Simulation summary

[HSE06 with spin-orbit coupling] TlBiS2 [R-3m]: HSE06 band gap including spin–orbit coupling = 0.22 eV, signed inversion gap at the HSE06 level (positive if normal, negative if inverted) = 0.22 eV, topologically nontrivial band gap calculated with HSE06 = 0.00 eV